formula & symmetry & functional & elastic shear modulus [GPa] & Young's modulus [GPa] & Poisson's ratio & crystallographic density D$_{x}$ [g/cc] & hydrostatic bulk modulus [GPa] & universal anisotropy \\
\hline
monoclinic FeNi$_{3}$O$_{16}$P$_{4}$ & Pm, #6 & r2SCAN+U & 55.9 & 130 & 0.16 & 3.93 & 64.4 & 0.25 \\